Computed values

R-3m Sb(0001) on Pnma Cd2GeAs4(100) by r2SCAN+rVV10 (remark: this method failed a lab check: work of separation) => work of separation 0.479 J m-2
Ca₂BiGaO₆ [P2₁/c], chromium substitutional on bismuth (Cr_Bi) by r2SCAN with HSE06 band edges => (+2/+1) defect level above the top of the valence band 1.16 eV, (+2/+1) defect level below the bottom of the conduction band 1.59 eV, (+1/0) defect level above the top of the valence band 1.81 eV, (+1/0) defect level below the bottom of the conduction band 0.94 eV, (0/-1) defect level above the top of the valence band 2.26 eV, (0/-1) defect level below the bottom of the conduction band 0.49 eV
Ba₃As₂O₆ [P1̄] by r2SCAN + spin-orbit coupling => valence-band spin splitting Δv 0.00 meV, linear spin-splitting coefficient for holes 0.00 eV Å, magnitude of the conduction-band spin splitting 0.00 meV, conduction-band spin-splitting constant α 0.00 eV Å
Heusler Ni₂ZrAl by r2SCAN meta-GGA => enthalpy of formation -0.61 eV/atom
Zr4Co4NiPd [Pmmm], 1 + 1 superlattice by r2SCAN meta-GGA => crystallographic density Dx 8.248 g/cm3, ⟨dNN⟩ 2.412 Å, lattice constant a 4.072 Å, b 5.135 Å, c-axis length 7.374 Å, average distance between Ni and its 4 nearest neighbours 2.495 Å
Sb(0001) in contact with VC(001) by r2SCAN+rVV10 => work of separation 0.67 J m-2, Young–Dupré contact angle 0 degrees, interface spacing 2.66 Å
LaNi₂Ga₂ [I4/mmm] by r2SCAN meta-GGA => mean net atomic charge of La from Bader analysis 1.53 e, mean net atomic charge of Ni from Bader analysis -0.53 e, mean net atomic charge of Ga from Bader analysis -0.24 e
SbAsTe3 [C2/m] by r2SCAN+rVV10 => enthalpy of formation -0.05 eV/atom
MgAgCl₃ [P3̄1m] by GGA-PBEsol => frequency of the lowest Γ-point optical mode (negative values denote imaginary frequencies) 33.45 cm⁻¹, ⟨ε∞⟩ 3.560, directionally averaged long-wavelength refractive index 1.887, birefringence (ne − no) -0.074
CoRhF6 [R-3] by r2SCAN meta-GGA => mean atomic volume 11.8 Å³ per atom
HfTiMn4 [F-43m] by AM05 => DOS near EF (about ±0.2 eV) 1.138 states/eV per atom, degree of spin polarisation around EF 26.55 %, highest spin magnetic moment among all atomic sites 0.670 Bohr magnetons
ScCoBC [Pmm2], (3+3) SL by r2SCAN meta-GGA => enthalpy of formation -0.35 eV/atom
Hg₄CdSe₄Te [Imm2], fixed Hg₄ZnSe₄Te cell by MACE-MPA-0 (machine-learned potential) (remark: without LO-TO splitting) => highest optical phonon frequency at Γ 172 cm⁻¹
CuAuAl2S4 [I-4] by PBEsol+U => mean atomic volume 19.2 Å³ per atom
MgZn₄HgSe₄Te₂ [Cm] by r2SCAN meta-GGA => average distance between Zn and its 4 nearest neighbours 2.532 Å, average distance between Hg and its 4 nearest neighbours 2.731 Å
BaPt2 [Fd-3m] by r2SCAN meta-GGA => incompressibility 116 GPa
Ti₂W₂AlC₃ [R3̄m] by r2SCAN meta-GGA => theoretical VBM–CBM gap 0.00 eV
FeNbO₂F₄ [Pc] by r2SCAN+U+rVV10 => crystallographic density Dx 4.04 g/cm3, decomposition energy (negative if stable) 20 meV atom⁻¹
CdS [R3m] by r2SCAN meta-GGA => frequency of the lowest Γ-point optical mode (negative values denote imaginary frequencies) 29.56 cm⁻¹, ⟨ε∞⟩ 5.420, directionally averaged long-wavelength refractive index 2.328 [measured: CdS (P63mc): refractive index = 2.44; CdS (wurtzite, P63mc): electronic permittivity = 5.31]
NiPtF₆ [R3̄], (101̄0)-plane biaxial strain: +0.75% by SevenNet-0 (machine-learned potential) => frequency of the lowest Γ-point optical mode (negative values denote imaginary frequencies) 124.7 cm⁻¹
ScMn₃Si₂ [P6/mmm] by r2SCAN meta-GGA => enthalpy of formation -0.42 eV/atom
IrNi3 [Pm-3m] by r2SCAN meta-GGA => e-ph coupling constant 0.292, conduction-electron mean free path at room temperature 6.390 nm
Mg3Ag4Ga2 [C2/m] by r2SCAN meta-GGA => orbital-resolved DOS at EF for Ag 4d (eV⁻¹ per Ag atom) 0.044, orbital-resolved DOS at EF for Ga 4s (eV⁻¹ per Ga atom) 0.084, orbital-resolved DOS at EF for Ga 4p (eV⁻¹ per Ga atom) 0.51
Fe₃Co [Immm] by r2SCAN meta-GGA => single-crystal elastic constant C44 67.4 GPa, single-crystal elastic constant C55 119 GPa, single-crystal elastic constant C66 145 GPa